- Nb4C3 (R3m, rhombohedral): MACE-MPA-0 (machine-learned potential) volume of the unit cell (hexagonal axes, Z = 3) 263.6 Å³
- MoCo2 (Fd-3m, cubic): MS0 volume of the unit cell 293.2 Å³, number of formula units Z 8, volume per atom 12.21 Å³
- Zr2Ti2GaAl3 (P2/m, monoclinic): r²SCAN volume of the unit cell 140.6 Å³, number of formula units Z 1
- LiTaO3 (Cmcm, orthorhombic): PET-OMat-S (machine-learned potential) volume of the unit cell 286.8 Å³, number of formula units Z 4, volume per atom 14.34 Å³
- perovskite LaInO3: MACE-MPA-0 (machine-learned potential) volume of the unit cell 288.1 Å³, number of formula units Z 4
- Cs2SrSb2O7 (C2/c, monoclinic): r²SCAN volume of the unit cell (48 atoms) 990.2 Å³
- NbMo2Co3 (P-6m2): GGA-PBEsol volume of the unit cell 78.64 Å³, number of atoms in the cell 6
- W2Re (Fmmm, orthorhombic): LDA volume of the unit cell (Z = 4) 180.9 Å³, volume per atom 15.08 Å³